{"formula": "Sc3Mg2In", "sg": "P4/mmm, no. 123", "xc": "r2SCAN", "plasma frequency [eV]": 3.26, "rms Fermi velocity [×10⁵ m/s]": 3.39, "resistivity times mean free path [×10⁻¹⁶ Ω m²]": 17.2, "lowest plasma frequency [eV]": 2.95, "highest plasma frequency [eV]": 3.40, "resistivity times mean free path along best axis [×10⁻¹⁶ Ω m²]": 15.8}
{"formula": "Co3ZnAl4", "sg": "P4/mmm, no. 123", "xc": "r2SCAN", "plasma frequency [eV]": 3.73, "rms Fermi velocity [×10⁵ m/s]": 5.50, "resistivity times mean free path [×10⁻¹⁶ Ω m²]": 20.1, "lowest plasma frequency [eV]": 1.93, "highest plasma frequency [eV]": 4.36, "resistivity times mean free path along best axis [×10⁻¹⁶ Ω m²]": 14.8}
{"formula": "CaAuCd", "sg": "Pnma, no. 62", "xc": "r2SCAN", "plasma frequency [eV]": 4.48, "rms Fermi velocity [×10⁵ m/s]": 6.39, "resistivity times mean free path [×10⁻¹⁶ Ω m²]": 17.0, "lowest plasma frequency [eV]": 4.17, "highest plasma frequency [eV]": 4.76, "resistivity times mean free path along best axis [×10⁻¹⁶ Ω m²]": 14.4}
{"formula": "MnPtZn2", "sg": "I4/mmm, no. 139", "xc": "r2SCAN", "plasma frequency [eV]": 4.68, "rms Fermi velocity [×10⁵ m/s]": 7.04, "resistivity times mean free path [×10⁻¹⁶ Ω m²]": 16.6, "lowest plasma frequency [eV]": 4.59, "highest plasma frequency [eV]": 4.88, "resistivity times mean free path along best axis [×10⁻¹⁶ Ω m²]": 15.1}
{"formula": "ZrMnPd6", "sg": "P4/mmm, no. 123", "xc": "r2SCAN", "plasma frequency [eV]": 3.85, "rms Fermi velocity [×10⁵ m/s]": 3.71, "resistivity times mean free path [×10⁻¹⁶ Ω m²]": 14.6, "lowest plasma frequency [eV]": 2.75, "highest plasma frequency [eV]": 4.30, "resistivity times mean free path along best axis [×10⁻¹⁶ Ω m²]": 12.7}
{"formula": "LaSc2", "sg": "P-3m1", "xc": "r2SCAN", "plasma frequency [eV]": 2.65, "rms Fermi velocity [×10⁵ m/s]": 2.88, "resistivity times mean free path [×10⁻¹⁶ Ω m²]": 22.0, "lowest plasma frequency [eV]": 1.88, "highest plasma frequency [eV]": 2.96, "resistivity times mean free path along best axis [×10⁻¹⁶ Ω m²]": 18.7}
{"formula": "Sn3Se4", "sg": "R-3m, no. 166", "xc": "r2SCAN+rVV10", "plasma frequency [eV]": 2.47, "rms Fermi velocity [×10⁵ m/s]": 4.21, "resistivity times mean free path [×10⁻¹⁶ Ω m²]": 37.4, "lowest plasma frequency [eV]": 1.71, "highest plasma frequency [eV]": 2.77, "resistivity times mean free path along best axis [×10⁻¹⁶ Ω m²]": 30.3}
{"formula": "ordered Mg1.5Zn0.5In", "sg": "Ibam, no. 72", "xc": "r2SCAN", "plasma frequency [eV]": 5.96, "rms Fermi velocity [×10⁵ m/s]": 9.77, "resistivity times mean free path [×10⁻¹⁶ Ω m²]": 14.5, "lowest plasma frequency [eV]": 4.74, "highest plasma frequency [eV]": 6.58, "resistivity times mean free path along best axis [×10⁻¹⁶ Ω m²]": 12.6}
{"formula": "Ca7Sn3N2", "sg": "Cmmm, no. 65", "xc": "r2SCAN", "plasma frequency [eV]": 1.41, "rms Fermi velocity [×10⁵ m/s]": 4.94, "resistivity times mean free path [×10⁻¹⁶ Ω m²]": 130, "lowest plasma frequency [eV]": 0.53, "highest plasma frequency [eV]": 1.90, "resistivity times mean free path along best axis [×10⁻¹⁶ Ω m²]": 73.5}
{"formula": "La2RuGe3", "sg": "Fmmm, no. 69", "xc": "r2SCAN", "plasma frequency [eV]": 2.35, "rms Fermi velocity [×10⁵ m/s]": 2.73, "resistivity times mean free path [×10⁻¹⁶ Ω m²]": 26.5, "lowest plasma frequency [eV]": 1.98, "highest plasma frequency [eV]": 2.85, "resistivity times mean free path along best axis [×10⁻¹⁶ Ω m²]": 19.2}
{"formula": "dichromium phosphide (Cr2P)", "sg": "P-62m, no. 189", "xc": "r2SCAN", "plasma frequency [eV]": 3.03, "rms Fermi velocity [×10⁵ m/s]": 2.85, "resistivity times mean free path [×10⁻¹⁶ Ω m²]": 18.2, "lowest plasma frequency [eV]": 1.75, "highest plasma frequency [eV]": 4.62, "resistivity times mean free path along best axis [×10⁻¹⁶ Ω m²]": 9.02}
{"formula": "Rh2IrZn", "sg": "Cm, no. 8", "xc": "r2SCAN", "plasma frequency [eV]": 5.35, "rms Fermi velocity [×10⁵ m/s]": 3.89, "resistivity times mean free path [×10⁻¹⁶ Ω m²]": 7.86, "lowest plasma frequency [eV]": 3.30, "highest plasma frequency [eV]": 6.78, "resistivity times mean free path along best axis [×10⁻¹⁶ Ω m²]": 4.92}